{"formula": "Sc2GaAlN4", "sg": "R3m", "case": "on the lattice of Sc2InAlN4", "xc": "GGA-PBEsol", "mean distance to the nearest neighbour [Å]": 2.192, "mean distance from the Ga site to its 6 nearest neighbours [Å]": 2.198}
{"formula": "trigonal C1 Mo1 O1 Ta1", "sg": "P3m1, #156", "case": "constrained to the TaMoCN lattice", "xc": "GGA-PBEsol", "mean distance to the nearest neighbour [Å]": 2.161, "mean distance from the O site to its 6 nearest neighbours [Å]": 2.258}
{"formula": "2H-CuScO2", "sg": "P63/mmc", "case": "(11-20) surface, 8.1 Å film", "xc": "GGA-PBE", "mean distance to the nearest neighbour [Å]": 1.897, "distance between the film's outermost nuclei [Å]": 6.382, "shortest distance between two atoms [Å]": 1.833}
{"formula": "rhombohedral Lu1 Se2 Tl1", "sg": "R-3m, #166", "case": "constrained to the ScTlSe₂ lattice", "xc": "r²SCAN", "mean distance to the nearest neighbour [Å]": 2.892, "mean distance from the Lu site to its 6 nearest neighbours [Å]": 2.781}
{"formula": "tetragonal Mg1 O2 Zn1", "sg": "P4/mmm, #123", "case": "sheared by +1.5% between the [001] and [100] axes", "xc": "GGA-PBEsol", "mean distance to the nearest neighbour [Å]": 2.118, "shortest distance from Mg to its first shell of neighbours [Å]": 2.118, "longest distance from Mg to its first shell of neighbours [Å]": 2.123}
{"formula": "monoclinic C1 Hf1 N1 Ti1", "sg": "Cm, #8", "case": "under uniaxial strain of +1.5% in the [010] direction, other dimensions fixed", "xc": "GGA-PBEsol", "mean distance to the nearest neighbour [Å]": 2.175, "shortest distance from Ti to its first shell of neighbours [Å]": 2.123, "longest distance from Ti to its first shell of neighbours [Å]": 2.248}
{"formula": "orthorhombic K2 Pt1 S2 (010)", "sg": "Immm, #71", "case": "6.9 Å thin film", "xc": "DFT-LDA", "mean distance to the nearest neighbour [Å]": 2.578, "distance between the film's outermost nuclei [Å]": 5.742, "shortest distance between two atoms [Å]": 2.348}
{"formula": "cubic Ga2 Li1 Pd1", "sg": "Fm-3m, #225", "case": "constrained to the LiPdAl₂ lattice", "xc": "GGA-PBEsol", "mean distance to the nearest neighbour [Å]": 2.619, "mean distance from the Ga site to its 8 nearest neighbours [Å]": 2.619}
{"formula": "α′-Ag3In", "sg": "Pm-3m", "case": "(111) surface, 4.8 Å film", "xc": "GGA-PBEsol", "mean distance to the nearest neighbour [Å]": 2.917, "distance between the film's outermost nuclei [Å]": 2.685, "shortest distance between two atoms [Å]": 2.914}
{"formula": "CoSi₂ (cobalt disilicide)", "case": "(110)-cut slab, t ≈ 8 Å, outermost Si atoms replaced with Fe", "xc": "GGA-PBEsol", "mean distance to the nearest neighbour [Å]": 2.267, "height between the outermost atoms [Å]": 5.717, "distance from a replaced site to the nearest atom of the rest of the film [Å]": 2.292}
{"formula": "Ta3Nb3Ge2", "sg": "R32", "case": "+1.5% uniaxial strain along [0001], other dimensions held", "xc": "GGA-PBEsol", "mean distance to the nearest neighbour [Å]": 2.642, "shortest distance from Nb to its first shell of neighbours [Å]": 2.568, "longest distance from Nb to its first shell of neighbours [Å]": 3.174}
{"formula": "orthorhombic ZrSi₂ (zirconium disilicide)", "sg": "Fddd, #70", "case": "constrained to the TiSi₂ lattice", "xc": "GGA-PBEsol", "mean distance to the nearest neighbour [Å]": 2.512, "mean distance from the Zr site to its 10 nearest neighbours [Å]": 2.663}
{"formula": "cubic Li₃As (lithium arsenide)", "sg": "Fm-3m, #225", "case": "constrained to the Li₃Sb lattice", "xc": "GGA-PBEsol", "mean distance to the nearest neighbour [Å]": 2.810, "mean distance from the As site to its 8 nearest neighbours [Å]": 2.810}
{"formula": "tetragonal Ge3 Si1", "sg": "P-4m2, #115", "case": "sheared by +4.5% between the [100] and [001] axes", "xc": "GGA-PBEsol", "mean distance to the nearest neighbour [Å]": 2.408, "shortest distance from Ge to its first shell of neighbours [Å]": 2.393, "longest distance from Ge to its first shell of neighbours [Å]": 2.477}
{"formula": "trigonal Al2 Ga1 P1 Sb2", "sg": "P3m1, #156", "case": "constrained to the GaAl₂PAs₂ lattice", "xc": "GGA-PBEsol", "mean distance to the nearest neighbour [Å]": 2.385, "mean distance from the Sb site to its 4 nearest neighbours [Å]": 2.487}
{"formula": "hexagonal N1 V3", "sg": "P6₃22, #182", "case": "constrained to the Ni₃N lattice", "xc": "GGA-PBEsol", "mean distance to the nearest neighbour [Å]": 1.867, "mean distance from the V site to its 2 nearest neighbours [Å]": 1.867}
{"formula": "PtNi2Cu2Al5", "sg": "P3m1", "case": "(11-20) surface, 4.0 Å film", "xc": "DFT-LDA", "mean distance to the nearest neighbour [Å]": 2.412, "distance between the film's outermost nuclei [Å]": 2.361, "shortest distance between two atoms [Å]": 2.353}
{"formula": "monoclinic Hf1 O9 Pb3 Zr2", "sg": "Pm, #6", "case": "constrained to the Pb₃Zr₂TiO₉ lattice", "xc": "GGA-PBEsol", "mean distance to the nearest neighbour [Å]": 2.084, "mean distance from the Hf site to its 5 nearest neighbours [Å]": 2.030}
{"formula": "cubic aluminum phosphide", "case": "sheared by +0.75% between the [001] and [110] axes", "xc": "GGA-PBEsol", "mean distance to the nearest neighbour [Å]": 2.368, "shortest distance from P to its first shell of neighbours [Å]": 2.368, "longest distance from P to its first shell of neighbours [Å]": 2.375}
{"formula": "zinc-blende boron nitride", "case": "under uniaxial strain of +2.4% in the [110] direction, other dimensions fixed", "xc": "GGA-PBEsol", "mean distance to the nearest neighbour [Å]": 1.562, "shortest distance from B to its first shell of neighbours [Å]": 1.562, "longest distance from B to its first shell of neighbours [Å]": 1.585}
{"formula": "Be2C", "sg": "Fm-3m", "case": "+1.6% uniaxial strain along [111], other dimensions held", "xc": "GGA-PBEsol", "mean distance to the nearest neighbour [Å]": 1.869, "shortest distance from C to its first shell of neighbours [Å]": 1.869, "longest distance from C to its first shell of neighbours [Å]": 1.899}
{"formula": "half-Heusler VFeSb (110)", "case": "6.1 Å thin film", "xc": "GGA-PBE", "remark": "doubtful", "mean distance to the nearest neighbour [Å]": 2.477, "distance between the film's outermost nuclei [Å]": 4.565, "shortest distance between two atoms [Å]": 2.400}
{"formula": "tetragonal N4 Ti1 Zr3", "sg": "P4/mmm, #123", "case": "constrained to the HfZr₃N₄ lattice", "xc": "GGA-PBEsol", "mean distance to the nearest neighbour [Å]": 2.211, "mean distance from the Ti site to its 6 nearest neighbours [Å]": 2.246}
{"formula": "trigonal C3 Hf2 Zr1", "sg": "P-3m1, #164", "case": "constrained to the ZrTa₂C₃ lattice", "xc": "r²SCAN", "mean distance to the nearest neighbour [Å]": 2.266, "mean distance from the Hf site to its 6 nearest neighbours [Å]": 2.263}